r2SCAN with the gap of HSE06, with independent particles gives vaterite lutetium borate (space group C2/c, no. 15) a largest principal static electronic refractive index n(0) of 1.82 and an oscillator energy in the single-oscillator model of refractive index dispersion of 13.2 eV.